Calculated properties

W3Ni on amorphous SiO2 / DFT-r2SCAN (remark: a learned potential made the glass) / effective work function 4.239 eV / work function of the parted electrode 4.378 eV
anti-CdI2-type Ta₂C / r²SCAN with the coupling to phonons / Sommerfeld coefficient γ in r2SCAN 1.76 mJ/(mol K²)
Co2HfNb4Se12 in C2/m / r²SCAN+rVV10 / electrons per atom (filled shells, Co 3d) 7.8 / band centre from the Fermi level (filled shells, Co 3d) -1.91 eV / electrons per atom (filled shells, Hf 5d) 2.8 / electrons per atom (filled shells, Nb 4d) 4.1 / electrons per atom (filled shells, Se 4p) 4.3 / band centre from the Fermi level (filled shells, Se 4p) -3.28 eV
Cs₈(NO₂)(N₃)₇ in P4₂cm / DFT-r2SCAN / hole self-trapping energy 1.28 eV / depth of the self-trapped hole's level 2.93 eV
Hf2Fe7PdP4 in Pm / a learned potential, on a structure that the potential relaxed and DFT didn't / volume by a learned potential, on a structure that it relaxed and DFT didn't 12.58 Å³ per atom / formation energy by a learned potential, on a structure that it relaxed and DFT didn't -0.615 eV per atom / energy above rivals by a learned potential, on a structure that it relaxed and DFT didn't 107 meV per atom
Rh₅TlAl₄ in P4/mmm / PET-OMAD-S (machine-learned potential) / volume 14.0 Å³/atom
Ti₂Co in I4/mcm, cell parameters taken from Zr₂Co / DFT-PBEsol / lowest optical phonon at the zone centre (negative if imaginary) -66.82 cm⁻¹
Mg₇MoBe₈Si₁₆P₃₂ in I4̄ / DFT-r2SCAN / shear modulus 52 GPa / Young's modulus 131 GPa
BN in F4̄3m, pair made of a magnesium substitutional on boron and a boron-site vacancy / DFT-r2SCAN (remark: Mg_B–v_B(+1) can rearrange into a lower defect; the host may rearrange around Mg_B–v_B(+1); Mg_B–v_B can rearrange into a lower defect) / binding energy (positive if they attract) (Mg_B(0) + v_B(+1) → Mg_B–v_B(+1)) 0.90 eV
Sc₃CoRuNi in I4/mmm / DFT-PBEsol / density of states within about 0.4 eV of the Fermi level 0.460 states/eV per atom / shear modulus (Hill average) 63.82 GPa / Young's modulus (Hill average) 165.6 GPa / highest zone-centre vibration of the computed cell 312.0 cm⁻¹ / energy of mixing from Sc3Ru2Ni and Sc3Co2Ni in the P4/mmm structure -11.26 meV/atom / Poisson's ratio (Hill average) 0.298
Bi2In2Te5 in P-3m1, at 300 K / r²SCAN+rVV10 / lattice thermal conductivity (a) 0.68 W/(m K) / lattice thermal conductivity (b) 0.68 W/(m K)
NiAl₃ in Pmmm, germanium substitutional on aluminum (next to 10 Al and 2 Ni), substitution level 1/24 / PET-OMAD-S (machine-learned potential) / substitution energy 0.33 eV